Computed values

Crystal  Symmetry  System  Theory  Remark  Result
YIn5O2  P-3m1  -  r²SCAN  -  magnetic moment 0.00 μB/atom
KYSSe  R3m  -  PBEsol on HSE06 bands + spin-orbit coupling  -  electron mobility at 300 K (mean over directions) 30.27 cm²/(V s); electron mobility at 300 K (in the basal plane) 33.47 cm²/(V s); electron mobility at 300 K (along c) 23.89 cm²/(V s)
Sc4Si3  I-43d  -  r²SCAN  -  volume 19.6 Å³/atom
La8Bi3AsTe4  R-3m  -  r2SCAN+rVV10  -  band centre from the Fermi level (filled shells, Bi 6p) -2.33 eV; electrons per atom (filled shells, As 4s) 1.5; band centre from the Fermi level (filled shells, As 4s) -10.62 eV; electrons per atom (filled shells, As 4p) 3.8; band centre from the Fermi level (filled shells, As 4p) -2.65 eV; electrons per atom (filled shells, Te 5s) 1.6
Sc5AlSb2  I4/mcm  -  r²SCAN  -  mean Bader charge (Sc) 1.24 e; mean Bader charge (Al) -1.88 e; mean Bader charge (Sb) -2.15 e
Y2Fe4Co13  R3m  -  r²SCAN  -  mean Bader basin volume (Y) 14.2 Å³; mean Bader basin volume (Fe) 11.5 Å³; mean Bader basin volume (Co) 13.1 Å³
Ca2MgRuO6  P21/c  (10-1) surface, ending in O over O  r²SCAN  -  tensile surface stress averaged over directions -0.2 N/m
NiPd2Cu5  I4/mmm  -  r²SCAN  -  formation energy -0.05 eV/atom
ZrTi3S8  R-3m  -  LDA  -  volume 18.9 Å³/atom
AuSe6Br2  P-1  neutral point defect Se_Br, periodic cell with 27 atoms  EV93  doubtful: the average over energy may be far from the value at the Fermi level itself, and can even change the other way  density of states within about 0.4 eV of the Fermi level 0.302 states/eV per atom
Nb2O5 (100) [C2/c] on top of RbDyS2 (10-14) [R-3m]  -  -  r2SCAN+rVV10  -  work of separation 0.70 J/m²; shortest distance across 2.34 Å; interface dipole 0.92 eV
CsFe2PdBr8  P1  -  HSE  -  calculated least direct gap 1.46 eV
GeP  R-3m  at 600 kelvin  r2SCAN+rVV10  -  median speed (heat carriers along the worst direction) 1.9 km/s; median lifetime (heat carriers along the worst direction) 220 ps
Na2(SH)I  P21/m  -  r²SCAN  -  hole mass (along b) 1.1 m_e; hole mass (at 3° from c) 1.2 m_e; hole mass (at 3° from the normal to the bc plane) 3.3 m_e
Li2W2O7  P-1  Nb on W's site, site 2i at 0.19 0.95 0.84  HSE  -  transition level above valence band (+2/+1) 0.81 eV; transition level below conduction band (+2/+1) 4.30 eV; transition level above valence band (+1/-1) 1.44 eV; transition level below conduction band (+1/-1) 3.67 eV
4H-SiC  -  F_C–Mg_Si center  HSE  shallow levels aren't counted  highest stable charge 1 e; lowest stable charge -1 e
Ba2HfS4  I4/mmm  neutral point defect V_S, in the sulfur-rich limit, 4e position at fractional coordinates 0, 0, 0.16  r2SCAN+rVV10  -  formation energy 2.53 eV
Tl3AcPu2Se6  C2/m  -  r2SCAN+rVV10  -  field gradient Vzz (Ac) 12.9 ×10²¹ V/m²; field gradient's asymmetry (Ac) 0.22
BaPdTe  I4_1md  point defect V_Pd, growth conditions giving the lowest defect formation energy  r2SCAN+rVV10 with HSE06 band edges  further charges may be stable  formation energy with Fermi level at valence band top (charge 0) 0.01 eV
TlBF4  Pnma  electron carriers  HSE06 + spin-orbit coupling  -  highest power factor over relaxation time (600 K) 23 ×10¹⁰ W/(m K² s); highest power factor over relaxation time (900 K) 31 ×10¹⁰ W/(m K² s)
MgCd3O4  P-43m  point defect Li_Cd, growth conditions giving the lowest defect formation energy  r2SCAN with HSE06 band edges  -  formation energy with Fermi level at valence band top (charge +1) 1.47 eV; formation energy with Fermi level at valence band top (charge 0) 1.83 eV; formation energy with Fermi level at valence band top (charge -1) 2.43 eV
CaInAlS4  Cmcm  -  GGA-PBEsol  doubtful  hole mass (harmonic mean over directions) 1.334 m_e
Ca8In2Bi  C2/m  -  r²SCAN  -  electrons per atom (filled shells, Bi 6p) 4.8; band centre from the Fermi level (filled shells, Bi 6p) -2.83 eV
Sr2BiAlSe5  Cmc2_1  at 600 kelvin  r2SCAN+rVV10  -  lattice thermal conductivity 0.74 W/(m K); isotopically pure lattice thermal conductivity 0.74 W/(m K); lattice thermal conductivity in 100 nm grains 0.66 W/(m K); lattice thermal diffusivity 0.49 mm²/s; isochoric heat capacity 1.50 MJ/(m³ K); heat capacity weighted anharmonic linewidth percent of frequency 4.6